First-principles data

crystal & symmetry & method & result \\
\hline
Ru$_2$Cu & P4/mmm & PET-OMat-S (machine-learned potential) & volume of the unit cell 46.49 Å³; number of formula units Z 1 \\
LiAs$_3$O$_8$ & C2/m & MACE-MPA-0 (machine-learned potential) & volume of the unit cell 299.6 Å³; number of atoms in the cell 24 \\
Li$_2$Ni$_3$O$_2$F$_4$ & C2/m & r2SCAN+U & unit cell volume (88 atoms) 860.6 Å³ \\
TbFeSi & P4/nmm & r2SCAN meta-GGA & unit cell volume (Z = 2) 109.4 Å³ \\
Ba$_4$Mg$_3$Zn & P4/mmm & AM05 & unit-cell volume (8 atoms) 301.7 Å³; volume per atom 37.71 Å³ \\
Sn$_3$Se$_2$S & Immm & r2SCAN+rVV10 & volume of the unit cell (Z = 2) 310.9 Å³ \\
VF$_2$ & Pmn2$_1$ & r2SCAN+U & volume of the unit cell (48 atoms) 610.1 Å³ \\
K4Au7Ge2 & R-3m & r2SCAN meta-GGA & unit cell volume (hexagonal axes, 39 atoms) 1029 Å³ \\
PbSnO3 & P4mm & DFT (PBE) & cell volume V (5 atoms) 73.11 Å³ \\
YMgAu & P-62m & r2SCAN meta-GGA & cell volume (9 atoms) 203.8 Å³ \\
GaNbF$_6$ & Fm$\bar{3}$m & HSE06 hybrid DFT & conventional cell volume (32 atoms) 754.3 Å³ \\
Cr$_5$B$_3$ & I4/mcm & HSE06 hybrid DFT & unit cell volume (Z = 4) 321.6 Å³ \\